First-principles data

We ran PBEsol on Ru₂CuAl₃ [Cmmm, orthorhombic] and found that its volume of the conventional unit cell (Z = 2) is 156.5 Å³.

We ran PBEsol on InAl₃P₂As₂ [P3m1, trigonal] and found that its volume of the conventional unit cell (8 atoms) is 182.6 Å³.

When VZn [P21/m] is calculated with PET-MAD-S 1.6 (machine-learned potential), the volume of the conventional unit cell (Z = 2) is 53.46 Å³.

We ran r2SCAN on AgIn₃P₂Se₂ [P4̄m2, tetragonal] and found that its volume of the conventional unit cell (Z = 1) is 215.2 Å³.

We ran PET-MAD-S 1.6 (machine-learned potential) on LaIn₂ [P6₃/mmc, hexagonal] (remark: doubtful: it relaxed to a cell whose proportions differ from the given one's by over 8%) and found that its volume of the conventional unit cell (6 atoms) is 166.9 Å³.

When TiAgAl2 [P4/mmm] is calculated with PET-MAD-S 1.6 (machine-learned potential), the volume of the conventional unit cell (4 atoms) is 64.57 Å³.

When CdHg4Se3S2 [P1] is calculated with BEEF-vdW, the volume of the conventional unit cell is 299.8 Å³ and the number of formula units Z is 1.

When A15 V₃As is calculated with r2SCAN, the volume of the conventional unit cell (Z = 2) is 104.7 Å³.

We ran PET-OMat-S (machine-learned potential) on Pd₂Ge [Pnma, orthorhombic] (remark: doubtful: it relaxed to a cell whose proportions differ from the given one's by over 8%) and found that its volume of the conventional unit cell is 186.0 Å³ and its number of atoms in the cell is 12.

When MnSeTe [P3m1, trigonal] is calculated with r²SCAN+rVV10, the volume of the conventional unit cell is 70.64 Å³, the number of formula units Z is 1 and the volume per atom is 23.55 Å³.

We ran PBE+D3(BJ) on bulk Janus 3R-MoSSe and found that its volume of the conventional unit cell (hexagonal axes, 9 atoms) is 164.7 Å³.

When PbCl2 [Fm-3m] is calculated with SevenNet-l3i5 (machine-learned potential), the volume of the conventional unit cell is 354.7 Å³, the number of formula units Z is 4 and the volume per atom is 29.56 Å³.

We ran r²SCAN+rVV10 on chalcopyrite BeSnAs₂ and found that its volume of the conventional unit cell is 352.0 Å³ and its number of atoms in the cell is 16.

When HfNb₃O₈ [Cmmm, orthorhombic] is calculated with PBEsol, the volume of the conventional unit cell (24 atoms) is 284.8 Å³ and the volume per atom is 11.87 Å³.

When Cd2AsP3 [C2] is calculated with PET-OMat-S+D3(BJ) (machine-learned potential), the volume of the conventional unit cell is 271.1 Å³ and the number of formula units Z is 2.

We ran HSE06 on HfTa₂CN₂ [I4mm, tetragonal] and found that its volume of the conventional unit cell (Z = 2) is 133.5 Å³.

When Pb₃ZrPtO₇ [I4mm, tetragonal] is calculated with PBE, the volume of the conventional unit cell is 365.1 Å³ and the number of atoms in the cell is 24.

We ran PET-MAD-S 1.6 (machine-learned potential) on ε-indium sulphide and found that its volume of the conventional unit cell (hexagonal axes) is 667.4 Å³, its number of atoms in the cell is 30 and its volume per atom is 22.25 Å³.

When ZrTiPd [Cmcm, orthorhombic] is calculated with TM, the volume of the conventional unit cell is 214.3 Å³ and the number of atoms in the cell is 12.

When Cd₄SSe₂Te [P3m1, trigonal] is calculated with PET-OMat-S (machine-learned potential), the volume of the conventional unit cell is 243.7 Å³ and the number of formula units Z is 1.

When ScAgZnAl [F-43m] is calculated with r2SCAN, the volume of the conventional unit cell (16 atoms) is 270.4 Å³.

We ran r²SCAN+rVV10 on CoRh₃As₄ [Pm, monoclinic] and found that its volume of the conventional unit cell is 118.9 Å³ and its number of formula units Z is 1.

When BiHgI [C2/m, monoclinic] is calculated with r²SCAN+rVV10, the volume of the conventional unit cell is 429.6 Å³ and the number of atoms in the cell is 12.

When CaFePtSi2 [I-4m2] is calculated with PBEsol, the volume of the conventional unit cell is 158.1 Å³, the number of atoms in the cell is 10 and the volume per atom is 15.81 Å³.